First-principles data

| Formula | Space group | Method | Remark | Result |
|---|---|---|---|---|
| SrMg₂Hg₂ | I4/mmm, #139 | BLYP | - | cell volume (10 atoms) 285.3 Å³ |
| CoHPO₃·H₂O | Pnma, #62 | r²SCAN+U+rVV10 | - | volume of the conventional unit cell 341.6 Å³; number of atoms in the cell 36; volume per atom 9.490 Å³ |
| Pt₂ZrS₆ | P3̄1m, #162 | HSE06+D3 | - | unit-cell volume (Z = 1) 177.6 Å³ |
| In₅GaN₆ | P31m, #157 | PET-MAD-S 1.6 (machine-learned potential) | - | volume of the unit cell (Z = 1) 177.3 Å³ |
| antiperovskite potassium auride oxide | - | MACE-MPA-0 (machine-learned potential) | - | volume of the unit cell (Z = 1) 146.3 Å³ |
| Al2InP3 | P3m1 | MS-B86bl | - | cell volume V 135.1 Å³; number of atoms in the cell 6 |
| L21 MnNi₂Ge | - | DFT (LDA) | - | unit cell volume 180.9 Å³; number of atoms in the cell 16 |
| Tl₂ThBr₆ | C2/c, #15 | HSEsol | - | volume of the conventional unit cell 1138 Å³; number of atoms in the cell 36; volume per atom 31.62 Å³ |
| NiSb3O6 | P-1 | r²SCAN+U+rVV10 | - | volume of the unit cell (Z = 8) 1155 Å³ |
| Au₂CdSnS₄ | Pmn2₁, #31 | DFT-r2SCAN | - | conventional cell volume 398.3 Å³; number of formula units Z 2 |
| KZr₂Ir₂Pt₂AlAs₂ | R3̄m, #166 | DFT-r2SCAN | - | volume of the unit cell (hexagonal axes, 30 atoms) 590.1 Å³ |
| AgCrSe2 | R-3m | DFT-r2SCAN | - | cell volume V (hexagonal axes) 273.7 Å³; number of atoms in the cell 12 |
| Cs11Sb3O13 | P1 | DFT-r2SCAN | - | unit cell volume (27 atoms) 767.6 Å³ |
| Au₂Te₂S | C2/m, #12 | HISS+SOC | - | unit cell volume (20 atoms) 583.2 Å³ |
| CdHg₂Se₂Te | Imm2, #44 | DFT-PBEsol | - | cell volume V (Z = 2) 291.7 Å³; volume per atom 24.31 Å³ |
| HfZrC | C2/m, #12 | DFT-r2SCAN | - | unit cell volume 201.8 Å³; number of formula units Z 4 |
| Rh₂SnPb₃ | Fmm2, #42 | DFT-PBEsol | - | unit-cell volume 505.1 Å³; number of formula units Z 4 |
| L21 NbFe₂Al | - | LC-ωPBE | - | volume of the unit cell (16 atoms) 194.6 Å³ |
| Re3Se4F | C2/m | r²SCAN+rVV10 | - | unit cell volume 732.8 Å³; number of formula units Z 4 |
| Rb2Co2O5 | R32 | r²SCAN+U | - | conventional cell volume (hexagonal axes) 545.4 Å³; number of formula units Z 3 |
| SnSi2 | I41/amd | GFN1-xTB (tight binding) | doubtful: it relaxed to a cell whose proportions differ from the given one's by over 8% | volume of the unit cell 212.6 Å³; number of formula units Z 4 |
| half-Heusler HfIrAs | - | DFT-HSE06 | - | unit cell volume (12 atoms) 224.8 Å³; volume per atom 18.73 Å³ |
| MgGa2Se4 | Fd-3m | MACE-MPA-0 (machine-learned potential) | - | conventional cell volume 1304 Å³; number of atoms in the cell 56; volume per atom 23.28 Å³ |
| CsTiI₃ | C2/c, #15 | r²SCAN+U+rVV10 | - | unit cell volume 796.6 Å³; number of formula units Z 4 |
| In₂Bi | P6/mmm, #191 | DFT-PBE | - | unit-cell volume (Z = 1) 89.59 Å³; volume per atom 29.86 Å³ |
| AlGa5P6 | Cm | SevenNet-0 (machine-learned potential) | - | volume of the conventional unit cell (24 atoms) 501.1 Å³ |
| NaNi₂Al₂Ge₂SbO₁₂ | P1̄, #2 | r²SCAN+U | - | unit cell volume 241.4 Å³; number of formula units Z 1 |
| B2 GaRu | Pm-3m | optB88-vdW | - | unit cell volume 28.06 Å³; number of formula units Z 1 |
| PrAsTe | Pnma, #62 | PET-OMat-S (machine-learned potential) | - | unit-cell volume 337.1 Å³; number of atoms in the cell 12; volume per atom 28.09 Å³ |
| RaTiF6 | R-3m | DFT-PBEsol | - | unit-cell volume (hexagonal axes) 356.7 Å³; number of atoms in the cell 24 |
| GaAl5As6 | Pmm2 | GFN1-xTB (tight binding) | - | volume of the conventional unit cell 264.6 Å³; number of formula units Z 1 |
| ZrSi2-type hafnium disilicide | - | DFT-r2SCAN | - | unit cell volume (Z = 4) 194.4 Å³ |